Calculated properties

According to revPBE+D3, cubic Al₂₀V₂La (Fd3̄m) has a magnetization M of 0.00 Bohr magnetons per atom.
According to DFT-PBEsol, wurtzite ZnO (P6₃mc) ((101̄0) in-plane biaxial strain of -2.25%) has a lowest zone-centre optic mode frequency (negative when imaginary) of 83.97 cm⁻¹, a lattice thermal conductivity (κxx + κyy + κzz)/3 at 300 K of 43.43 W m-1 K-1, a 300 K lattice thermal conductivity (LTC) transverse to the c axis of 41.64 W m-1 K-1, a c-axis lattice thermal conductivity at 300 K of 47.02 W m-1 K-1 and a lattice thermal conductivity (κxx + κyy + κzz)/3 at 300 K with one isotope per element of 48.13 W m-1 K-1. Experiment gives unstrained ZnO (P63mc) a thermal conductivity of 60 W/(m K) (ceramic, 298 K, 0.5% porosity) and a thermal conductivity of 54 W/(m K) (single crystal, along c, 300 K). Experiment gives unstrained ZnO (wurtzite, P63mc) a thermal conductivity of 60 W/(m K) (in the basal plane).
At the DFT-r2SCAN level, monoclinic SnGa₂Mn₂ (C2/m) shows a g(EF) of 0.34 per eV per atom.
According to DFT-r2SCAN, monoclinic SnAlY₂ (P2₁/m) has a V/N of 26.4 Å3/atom.
According to DFT-r2SCAN, Sc3CoPd2 (P4/mmm) has a bulk resistivity times mean free path along the axis where the product is largest of 46.8 ×10⁻¹⁶ Ω m².
At the DFT-HSE06 level, TiNi5Cu2 (I4/mmm) (+1.6% biaxial strain in the (001) plane) shows a calculated band gap of 0.00 eV.
According to DFT-r2SCAN, MgGeTeO6 (P-31c) has a highest polar LO phonon frequency of 766 cm⁻¹.
According to MACE-MPA-0 (machine-learned potential), HgBiOSe (C2) (remark: doubtful) has a ΔHf of -0.71 eV atom⁻¹.
According to HSE06 + spin-orbit coupling, holes in K2CuNbSe4 (Fddd) has a 900 K Seebeck coefficient when doped to 1e+18 carriers per cubic centimeter of 777 uV/K, a 900 K Seebeck coefficient when doped to 1e+19 carriers per cubic centimeter of 578 uV/K, a 900 K Seebeck coefficient when doped to 1e+20 carriers per cubic centimeter of 381 uV/K and a 900 K Seebeck coefficient when doped to 1e+21 carriers per cubic centimeter of 192 uV/K.
According to DFT-r2SCAN, the (001) surface of CaGa4 (I4/mmm) (ending in Ca over Ga) has a work function of 2.60 eV.
At the SevenNet-0 (machine-learned potential) level, S substituting for O (site 3 of 3) in NaPb2O6I (P21/c) (1 in 24) shows a substitution energy of 2.22 eV.
At the DFT-r2SCAN level, orthorhombic Pt₂Pd₅Mn (Pbam) shows an occupation n_3d per Mn atom of 5.4, a mean energy of the filled manganese 3d states measured from the Fermi level of -2.85 eV, an occupation n_4d per Pd atom of 9.3, a mean energy of the filled palladium 4d states measured from the Fermi level of -2.70 eV, an occupation n_5d per Pt atom of 9.0 and a mean energy of the filled platinum 5d states measured from the Fermi level of -2.97 eV.
At the DFT-r2SCAN level, CuTiF6 (I4/mmm) shows a saturation magnetisation μ_0M_s of 0.10 T.
At the DFT-r2SCAN level, La3Ga4Si2 (C2/m) shows an elastic stiffness C46 of -2.2 GPa.
At the r2SCAN+U+rVV10 level, V2MoO7 (Fmmm) shows a magnetization M of 0.00 Bohr magnetons per atom.
According to r2SCAN+rVV10, monoclinic C₈H₆O₅Pb (P2₁/c) has a H–O nearest-neighbor distance of 0.98 angstrom, a H–C nearest-neighbor distance of 1.08 angstrom, a C–O nearest-neighbor distance of 1.26 angstrom, a closest C–C contact distance of 1.38 angstrom and a Pb–O nearest-neighbor distance of 2.46 angstrom.
According to r2SCAN+rVV10, orthorhombic InAuLa₂Se₅ (Cmc2₁) has a V/N of 26.0 Å3/atom.
At the OFR2 level, rhombohedral LuNaS₂ (R3̄m) ((0001) in-plane biaxial strain of -1.5%) shows an E(ε) − E(0) of 4.274 meV/atom and a mean biaxial stress (tension positive) of -2.094 GPa.
According to DFT-HSE06, tetragonal Ga₂ZnAuBa (I4̄m2) has a calculated band gap of 0.00 eV.
According to r2SCAN+rVV10, monoclinic C₄H₁₀N₄Si (P2₁) has a band gap pressure coefficient of -24.5 meV/GPa, a calculated derivative of the band gap with respect to ln V of 0.22 eV, a calculated direct-gap volume deformation potential aV of 0.22 eV and a B of 9.1 GPa.
At the r2SCAN+rVV10 with HSE06 band edges level, Ni(001) deposited on ScPO₄(100) shows a Schottky barrier height for electrons of 2.24 eV.
At the r2SCAN+U level, monoclinic V₃MgSi₂O₈ (C2/c) shows a maximum local moment m_max of 2.14 μB, a saturation magnetisation μ_0M_s of 0.00 T and a magnetic energy difference ΔE = E_other − EFM (lowest-energy other order) of -277 meV per magnetic atom.
At the DFT-r2SCAN level, orthorhombic Pt₃La₂P (Fmmm) shows a DOS(EF) (with SOC) of 0.28 per eV per atom and an E_coh with spin-orbit coupling of 5.73 eV atom⁻¹.
According to DFT-r2SCAN, a single silicon impurity atom in famatinite-type Cu₃AsSe₄ (remark: it replaces As; with a chemical potential of -0.28 eV for the replaced atom) has a solution enthalpy referenced to the pure solute element of -1.71 eV.
At the DFT-r2SCAN level, cubic AlPtRhSc (F4̄3m) shows a Bader partial charge averaged over Sc sites of 1.63 e, a Bader partial charge averaged over Rh sites of -1.33 e, a Bader partial charge averaged over Pt sites of -2.08 e and a Bader partial charge averaged over Al sites of 1.78 e.
According to DFT-r2SCAN, tetragonal AuAg₄Ca₅ (P4/mmm) has a bulk elastic modulus of 43 GPa.
At the DFT (LDA) level, rhombohedral SnCdPb₂Te₄ (R3m) shows a lowest zone-centre optic mode frequency (negative when imaginary) of 43.97 cm⁻¹.
At the DFT-r2SCAN level, tetragonal RhNiLaSbP (P4/nmm) shows a Sb quadrupolar coupling constant CQ (absolute value) of 71.2 MHz, a frequency of the uppermost Sb NQR line of 21.4 MHz, an EFG Vzz (P) of -3.19 ×10²¹ V/m² and an asymmetry parameter η of the P EFG tensor of 0.00.
At the r2SCAN+rVV10 level, monoclinic TiHfSe₄ (P2/m) shows a bulk elastic modulus of 36 GPa.
At the DFT-r2SCAN level, monoclinic IrN₂ (P2₁/c) shows a ΔHf of 0.31 eV atom⁻¹.
According to DFT-r2SCAN, orthorhombic BiRh₂La (Pnma) has a R(450 nm) of 43 %, a R(550 nm) of 47 %, a R(633 nm) of 55 % and a R(650 nm) of 56 %.
According to r2SCAN+rVV10, monoclinic C₄H₈I₂N₄Zn (P2₁/c) has a Bader partial charge averaged over Zn sites of 1.03 e, a Bader partial charge averaged over C sites of 0.54 e, a Bader partial charge averaged over N sites of -0.85 e, a Bader partial charge averaged over H sites of 0.16 e and a Bader partial charge averaged over I sites of -0.56 e.